Computed values

F6NpSr (Fm-3m)
functional: r2SCAN
magnetic moment: 0.38 μB per atom

CN4Si2 (Aea2), interstitial Ta
functional: r2SCAN with HSE06 band edges
remark: further charges may be stable
transition level above valence band (0/-1): 3.02 eV
transition level below conduction band (0/-1): 2.75 eV
transition level above valence band (-1/-3): 5.41 eV
transition level below conduction band (-1/-3): 0.36 eV